Q: What does PBEsol on HSE06 bands + spin-orbit coupling give for CdZnSe2 (R3m) (+1% biaxial strain in the (0001) plane)?
A: The electron mobility at 300 K (mean over directions) is 696.0 cm²/(V s), the electron mobility at 300 K (in the strained plane, on average) is 696.0 cm²/(V s), the electron mobility at 300 K (normal to the strained plane) is 696.0 cm²/(V s), the hole mobility at 300 K (mean over directions) is 50.68 cm²/(V s), the hole mobility at 300 K (in the strained plane, on average) is 61.34 cm²/(V s) and the hole mobility at 300 K (normal to the strained plane) is 29.35 cm²/(V s).

Measurements on unstrained CdSe (zincblende, F-43m) find a hole mobility of 10 cm²/(V s) (intrinsic). Measurements on unstrained CdSe (β, F-43m) find an electron mobility of 500 cm²/(V s) (single crystal, 300 K, largest measured, nearly pure).
Q: What does PBEsol on HSE06 bands + spin-orbit coupling give for zinc-blende CdSe (F-43m) (-1.2% biaxial strain in the (110) plane)?
A: The electron mobility at 300 K (mean over directions) is 788.3 cm²/(V s), the electron mobility at 300 K (in the strained plane, on average) is 784.3 cm²/(V s), the electron mobility at 300 K (normal to the strained plane) is 796.1 cm²/(V s), the hole mobility at 300 K (mean over directions) is 57.82 cm²/(V s), the hole mobility at 300 K (in the strained plane, on average) is 68.87 cm²/(V s) and the hole mobility at 300 K (normal to the strained plane) is 35.71 cm²/(V s).

Q: What does PBEsol on HSE06 bands + spin-orbit coupling give for ScGaAl2N4 (Pm) (-0.5% biaxial strain in the (100) plane)?
A: The electron mobility at 300 K (mean over directions) is 568.9 cm²/(V s), the electron mobility at 300 K (in the strained plane, on average) is 694.9 cm²/(V s) and the electron mobility at 300 K (normal to the strained plane) is 316.9 cm²/(V s).

Q: What does PBEsol on HSE06 bands + spin-orbit coupling give for Mg2STe (I-42d)?
A: The electron mobility at 300 K (mean over directions) is 319.4 cm²/(V s), the electron mobility at 300 K (in the basal plane) is 317.6 cm²/(V s) and the electron mobility at 300 K (along c) is 322.8 cm²/(V s).

Task: estimate the PBEsol on HSE06 bands + spin-orbit coupling result for ScInCO (P63mc).
Answer: electron mobility at 300 K (mean over directions) 262.7 cm²/(V s), electron mobility at 300 K (in the basal plane) 186.5 cm²/(V s), electron mobility at 300 K (along c) 415.1 cm²/(V s), hole mobility at 300 K (mean over directions) 65.65 cm²/(V s), hole mobility at 300 K (in the basal plane) 83.72 cm²/(V s) and hole mobility at 300 K (along c) 29.52 cm²/(V s)

Task: estimate the PBEsol on HSE06 bands + spin-orbit coupling result for TeS2 (C2).
Answer: electron mobility at 300 K (mean over directions) 19.77 cm²/(V s), electron mobility at 300 K (in the strained plane, on average) 23.02 cm²/(V s), electron mobility at 300 K (normal to the strained plane) 13.25 cm²/(V s), hole mobility at 300 K (mean over directions) 51.36 cm²/(V s), hole mobility at 300 K (in the strained plane, on average) 61.88 cm²/(V s) and hole mobility at 300 K (normal to the strained plane) 30.32 cm²/(V s)

Q: What does PBEsol on HSE06 bands + spin-orbit coupling give for WMoS4 (P-6m2)?
A: The electron mobility at 300 K (mean over directions) is 207.3 cm²/(V s), the electron mobility at 300 K (in the basal plane) is 309.2 cm²/(V s), the electron mobility at 300 K (along c) is 3.473 cm²/(V s), the electron mobility at 300 K (in the strained plane, on average) is 309.2 cm²/(V s), the electron mobility at 300 K (normal to the strained plane) is 3.473 cm²/(V s) and the hole mobility at 300 K (mean over directions) is 602.9 cm²/(V s).

Q: What does PBEsol on HSE06 bands + spin-orbit coupling give for PbHfO3 (R3m)?
A: The electron mobility at 300 K (mean over directions) is 72.60 cm²/(V s), the electron mobility at 300 K (in the basal plane) is 72.00 cm²/(V s) and the electron mobility at 300 K (along c) is 73.82 cm²/(V s).